DFT results

PBEsol+DMFT gives ScRhGa5 [#123] a largest lasting moment of a d shell in the paramagnet of 0.048 μB, a largest instantaneous moment of a d shell of 1.142 μB and a mass enhancement of the quasiparticles of 1.014.
r2SCAN meta-GGA gives HfGe [#225] a phonon energy below which half of the resistivity at 77 K lies of 10 meV.
HSE06 with spin–orbit coupling gives mobile holes (h⁺) in MgZn3Se4 [#121] a highest power factor over relaxation time (300 K) of 7.4 ×10¹⁰ W/(m K² s), a highest power factor over relaxation time (600 K) of 25 ×10¹⁰ W/(m K² s) and a highest power factor over relaxation time (900 K) of 50 ×10¹⁰ W/(m K² s).
DFT-LDA predicts that LuSbO4 [#14] (remark: doubtful: it includes the strain energy of another functional's geometry) has an energy of formation of -2.7 eV/atom.
r2SCAN meta-GGA predicts that Au6Zn5Ga [Cmmm] has a reflectance (450 nm) of 69 %, a reflectance (550 nm) of 70 %, a reflectance (633 nm) of 73 % and a reflectance (650 nm) of 74 %.
PET-OMAD-S (machine-learned potential) gives CdZn4Te5 [#160] a lowest optical phonon at the zone centre (negative if imaginary) of 26.66 cm⁻¹.
r2SCAN meta-GGA gives V2CrFe [P4/mmm] a field gradient Vzz (V) of 0.67 ×10²¹ V/m², a field gradient's asymmetry (V) of 0.43, a quadrupole coupling size (V) of 0.842 MHz, a highest NQR line (V) of 0.177 MHz, a field gradient Vzz (Cr) of -2.61 ×10²¹ V/m² and a field gradient's asymmetry (Cr) of 0.00.
PET-MAD-S 1.6 (machine-learned potential) gives Ru6Al5Ge [#65] (remark: without LO-TO splitting) a top optical phonon of 365 cm-1.
HSE06 hybrid DFT gives ZnPb2S3 [Immm] a mean electron mass of 0.25 m_e.
DD-RSH-CAM with spin-orbit coupling gives NbPO5 [#84] a calculated band gap of 4.2 eV.
MACE-MPA-0 (machine-learned potential) gives MnPd3O6 [#65] an elastic Debye temperature of 419.3 K.
r2SCAN meta-GGA gives Mn3Sn2Ge(10-11) surface [#191] (terminated by 2 Mn, with Sn beneath) a work function of 3.9 eV.
r2SCAN+rVV10 predicts that C24H32Cl4N8O2Pt [#2] has a nearest neighbours (Pt–Cl) of 2.33 Å.
r2SCAN meta-GGA predicts that Cr4Al11 [P-1] has a largest spin moment within a sphere of 2.54 μB.
r2SCAN meta-GGA gives Ni10GaB3 [#225] a nearest neighbours (Ni–B) of 2.04 Å and a nearest neighbours (Ni–Ga) of 2.37 Å.
r2SCAN with spin–orbit coupling gives free carriers (electrons) in BeCdSn2As4 [#82] (remark: The undoped crystal's own electrons and holes change the coefficient by 10 μV/K or more up to 10¹⁸ per cm³ at 900 K, and the second set's often at heavier doping and lower temperature too. Those values hang on the gap, and on giving electrons and holes the same relaxation time. r2SCAN usually makes a gap too narrow. HSE06 gives these bands a gap of 0.77 eV) a highest power factor over relaxation time (with a coefficient of at least 100 microvolt per K, 300 K) of 3.2 ×10¹⁰ W/(m K² s), a highest power factor over relaxation time (with a coefficient of at least 100 microvolt per K, 600 K) of 13 ×10¹⁰ W/(m K² s) and a highest power factor over relaxation time (with a coefficient of at least 100 microvolt per K, 900 K) of 37 ×10¹⁰ W/(m K² s).
r2SCAN meta-GGA gives Y6ScMg5 [#71] a plasma frequency of 2.32 eV, a rms Fermi velocity of 2.28 ×10⁵ m/s, a resistivity times mean free path of 22.7 ×10⁻¹⁶ Ω m², a lowest plasma frequency of 2.22 eV, a highest plasma frequency of 2.47 eV and a resistivity times mean free path along best axis of 19.7 ×10⁻¹⁶ Ω m².
r2SCAN+U predicts that Mg4VO5 [#166] (temperature: 300) (remark: without scattering by spins) has a lattice thermal conductivity in its best direction at 300 K by the Boltzmann equation in r2SCAN+U of 30.50 W/(m K), a mean lattice thermal conductivity with one isotope of each element at 300 K by the Boltzmann equation in r2SCAN+U of 28.53 W/(m K), a lattice thermal conductivity along a at 300 K by the Boltzmann equation in r2SCAN+U of 30.50 W/(m K), a lattice thermal conductivity along b at 300 K by the Boltzmann equation in r2SCAN+U of 30.50 W/(m K) and a lattice thermal conductivity along c at 300 K by the Boltzmann equation in r2SCAN+U of 17.21 W/(m K).
r2SCAN+rVV10 gives K4SrP2S8 [#72] an electrons per atom (filled shells, K 3p) of 6.0, a band centre from the valence band top (filled shells, K 3p) of -13.02 eV, an electrons per atom (filled shells, P 3p) of 2.8, an electrons per atom (filled shells, S 3p) of 4.9 and a band centre from the valence band top (filled shells, S 3p) of -1.85 eV.
rev-vdW-DF2 predicts that Mo2VReS8 [#44] (ε_biax = +2.4% in the (010) plane, all other strains zero) has a calculated band gap of 0.3 eV.
r2SCAN with HSE06 band edges predicts that In incorporated on the Zn sublattice in β-Zn2P2O7 (at the defect's most favorable μ limit) has a formation energy with Fermi level at valence band top (charge +1) of -2.97 eV, a formation energy with Fermi level at valence band top (charge 0) of 1.89 eV and a formation energy with Fermi level at valence band top (charge -1) of 6.36 eV.
r2SCAN+rVV10 gives BaSc2Se4 [#62] an energy above hull of 0.0 meV/atom, a cohesive energy of 5.21 eV/atom and a density of 5.03 g/cm³.
HSE06 hybrid DFT predicts that Mn2I3Br3 [#6] has a sizes of the largest moments within atomic spheres (Mn) of 4.44 μB and a sizes of the largest moments within atomic spheres (I) of 0.30 μB.
r2SCAN+rVV10 gives amorphous 60.2HfO2·32.3SiO2·7.5Al2O3 (remark: a learned potential made the glass) a density of 6.367 g/cm³, a Young's modulus of 115.703 GPa, a mean coordination of the cations of 5.271, a mean bond length of 1.956 Å and a formation energy of -3.396 eV/atom.